Simulation summary

vdW-DF-cx gives CNb2Se2 (space group P-3m1) a magnetic moment of 0.00 μB/formula unit.